{"compound": "GaHg2AgSe4", "space_group": "I-42m", "method": "r2SCAN", "calculated gap between filled and empty levels [eV]": 0.020}
{"compound": "PdCaF4", "space_group": "I4/mcm", "system": "Sr_{Ca}, 1/4 substitution", "method": "r2SCAN0", "calculated gap between filled and empty levels [eV]": 4.596}
{"compound": "Zn5MgTe6", "space_group": "P3m1", "system": "Al_{Zn} (site 2 of 5), 1/15 substitution", "method": "LDA", "calculated gap between filled and empty levels [eV]": 0.000}
{"compound": "Ag3Ca3As2Sb", "space_group": "P31m", "system": "neutral Ag_{As}, 27-atom simulation cell", "method": "r2SCAN+D4", "calculated gap between filled and empty levels [eV]": 0.000}
{"compound": "Ga3P2As", "space_group": "Cc", "system": "neutral As_{Ga} (site 2 of 3), 36-atom simulation cell", "method": "HSE06", "calculated gap between filled and empty levels [eV]": 0.714}
{"compound": "Ga3Al3As2Sb4", "space_group": "P3m1", "system": "B substituting for Ga (site 2 of 3), 1 in 12", "method": "PBEsol", "calculated gap between filled and empty levels [eV]": 0.000}
{"compound": "Zn2CdSeTe2", "space_group": "C222", "method": "vdW-DF2", "calculated gap between filled and empty levels [eV]": 0.000}
{"compound": "CaSnO3", "space_group": "R-3", "system": "Hf substituting for Ca, 1 in 6", "method": "B1WC", "calculated gap between filled and empty levels [eV]": 1.516}
{"compound": "β-tin telluride", "method": "r2SCANh", "remark": "doubtful", "calculated gap between filled and empty levels [eV]": 0.164}
{"compound": "Nb7TaAs3P5", "space_group": "C2", "system": "Mo_{Nb} (site 2 of 4), 1/14 substitution", "method": "GAM", "calculated gap between filled and empty levels [eV]": 0.000}
{"compound": "Ge11Si5", "space_group": "Cm", "system": "Sb_{Ge} (site 2 of 11), with 9.09% antimony", "method": "GFN1-xTB (tight binding)", "calculated gap between filled and empty levels [eV]": 0.000}
{"compound": "Hg3CdTe4", "space_group": "Pmn21", "method": "LDA", "calculated gap between filled and empty levels [eV]": 0.000}
{"compound": "alpha-quartz silica", "system": "vanadium-for-Si substitution, 1/9 substitution", "method": "EV93", "calculated gap between filled and empty levels [eV]": 0.410}
{"compound": "silicon phosphide (SiP)", "space_group": "P-3m1", "system": "neutral V_{P}, 36-atom simulation cell", "method": "DSH", "calculated gap between filled and empty levels [eV]": 0.000}
{"compound": "In2Al4N3P3", "space_group": "P3m1", "method": "r2SCAN+D3(BJ)-ATM", "calculated gap between filled and empty levels [eV]": 0.000}
{"compound": "platinum(II) sulfide (PtS)", "space_group": "P42/m", "system": "Na_{Pt} (site 1 of 3), 1/16 substitution", "method": "PBEsol", "calculated gap between filled and empty levels [eV]": 0.000}
{"compound": "Sn2ZrHf2Se10", "space_group": "P-1", "system": "S_{Se} (next to 1 Hf and 2 Sn), 1/20 substitution", "method": "rev-vdW-DF2", "calculated gap between filled and empty levels [eV]": 0.000}
{"compound": "rhombohedral Al4C3", "space_group": "R-3m", "system": "Re substituting for Al (4-fold site), 1 in 28", "method": "HSE06", "calculated gap between filled and empty levels [eV]": 1.169}
{"compound": "Ga3As2Sb", "space_group": "P-4m2", "system": "Te_{Sb}, 1/4 substitution", "method": "PBEsol", "calculated gap between filled and empty levels [eV]": 0.000}
{"compound": "ZnCsAs", "space_group": "P63/mmc", "system": "neutral Zn_{As}, 24-atom simulation cell", "method": "HSE06", "remark": "doubtful: the moment doesn't fit the electron count, so bands are partly filled on this k-mesh", "calculated gap between filled and empty levels [eV]": 0.000, "net spin moment of the cell [μB]": 1.5, "largest spin moment on one atom [μB]": 0.134}
{"compound": "Ga3In3P4As2", "space_group": "P1", "system": "Sn_{As} (site 1 of 2), 1/6 substitution", "method": "BEEF-vdW", "calculated gap between filled and empty levels [eV]": 0.000}
{"compound": "wurtzite zinc oxide", "space_group": "P63mc", "system": "Na_{Zn}, 1/18 substitution", "method": "DD-r2SCANH", "calculated gap between filled and empty levels [eV]": 0.000}
{"compound": "BiSb5S2Te7", "space_group": "P1", "system": "Sn_{Sb} (site 2 of 5), 1/10 substitution", "method": "optB88-vdW", "calculated gap between filled and empty levels [eV]": 0.000}
{"compound": "V3BaO8", "space_group": "P21/m", "method": "r2SCAN", "calculated gap between filled and empty levels [eV]": 0.985}
{"compound": "Hg3Cd2Se3Te2", "space_group": "Cm", "system": "Cl_{Se} (site 3 of 3), 1/9 substitution", "method": "N12", "calculated gap between filled and empty levels [eV]": 0.000}
{"compound": "CoFCl", "system": "neutral V_{Cl} in a sheet, 36-atom simulation cell", "method": "PBEsol", "calculated gap between filled and empty levels [eV]": 0.141}
{"compound": "RbSbO2", "space_group": "C2/c", "system": "neutral V_{Sb}, 32-atom simulation cell", "method": "r2SCAN", "calculated gap between filled and empty levels [eV]": 0.936}
{"compound": "magnesium cyanamide (MgCN2)", "space_group": "R-3m", "system": "Ge_{N}, 1/32 substitution", "method": "DSH", "calculated gap between filled and empty levels [eV]": 2.363, "net spin moment of the cell [μB]": 1, "largest spin moment on one atom [μB]": 0.330}
{"compound": "CdInSbS", "space_group": "R3m", "method": "HSE06", "calculated gap between filled and empty levels [eV]": 0.185}
{"compound": "Al5B2P2As5", "space_group": "R3m", "system": "In_{Al} (site 2 of 5), 1/15 substitution", "method": "PBEsol", "calculated gap between filled and empty levels [eV]": 0.096}
{"compound": "In2Al4As5Sb", "space_group": "P3m1", "system": "Sn substituting for Al (site 2 of 4), 1 in 16", "method": "LDA", "remark": "doubtful: the moment doesn't fit the electron count, so bands are partly filled on this k-mesh", "calculated gap between filled and empty levels [eV]": 0.000}
{"compound": "Sn2AgAs3", "space_group": "Cc", "system": "S_{As} (site 1 of 3), 1/18 substitution", "method": "r2SCAN", "calculated gap between filled and empty levels [eV]": 0.000}